Computed values

| crystal | space group | method | computed band gap [eV] |
|---|---|---|---|
| Gd4CCl6 | Pbam, #55 | HSE06 hybrid DFT | 0.00 |